Computed values

Compound; Method; Remark; Thermal conductivity (electronic + lattice) at 300 K [W/(m K)]; Electronic thermal conductivity at 300 K [W/(m K)]; κ_L(300 K) [W/(m K)]
amorphous Ta0.8Si0.2; r2SCAN meta-GGA; "a learned potential made the glass; this method failed its lab check"; 4.64; 4.17; 0.47